Calculated properties

According to r²SCAN, Ag4MgF7 (space group C2/m) has an average Bader volume of Ag of 16.8 Å³, an average Bader volume of Mg of 4.2 Å³ and an average Bader volume of F of 12.4 Å³.
According to r2SCAN+U, Cu2FeSbO6 (space group P1) has an average Bader volume of Cu of 9.1 Å³, an average Bader volume of Fe of 7.8 Å³, an average Bader volume of Sb of 9.1 Å³ and an average Bader volume of O of 11.8 Å³.
At the r²SCAN level, Sr2LaSbO6 (space group R-3) shows an average Bader volume of Sr of 17.4 Å³, an average Bader volume of La of 18.1 Å³, an average Bader volume of Sb of 8.9 Å³ and an average Bader volume of O of 15.1 Å³.
According to r2SCAN+rVV10, Ba2SbAs2 (space group P4/mbm, no. 127) has an average Bader volume of Ba of 27.4 Å³, an average Bader volume of Sb of 39.2 Å³ and an average Bader volume of As of 29.8 Å³.
According to r²SCAN, RhScO3 (space group Cmcm, no. 63) has an average Bader volume of Sc of 8.2 Å³, an average Bader volume of Rh of 11.6 Å³ and an average Bader volume of O of 10.2 Å³.
At the r2SCAN+rVV10 level, C14H19NO4S (space group P21, no. 4) shows an average Bader volume of C of 9.1 Å³, an average Bader volume of H of 5.9 Å³, an average Bader volume of O of 15.4 Å³, an average Bader volume of N of 12.5 Å³ and an average Bader volume of S of 24.3 Å³.
At the r²SCAN level, cubic Heusler GaMnNi2 shows an average Bader volume of Ni of 12.6 Å³, an average Bader volume of Mn of 10.6 Å³ and an average Bader volume of Ga of 12.3 Å³.
At the r²SCAN level, Nb2O3 (space group C2/c, no. 15) shows an average Bader volume of Nb of 11.3 Å³ and an average Bader volume of O of 11.3 Å³.